According to HSE06 hybrid DFT, Si on Al's site next to Si on Al's site in alpha-Al2O3 (R-3c) has a metastable transition level above valence band (-1/-2) of 6.27 eV and a metastable transition level below conduction band (-1/-2) of 1.83 eV.

At the r2SCAN meta-GGA level, the complex formed by Hf-site In and O-site C in monoclinic hafnia (P2_1/c, monoclinic) (remark: the host may rearrange around C_O–In_Hf(+2)) shows a metastable transition level above valence band (+2/+1) of 2.26 eV.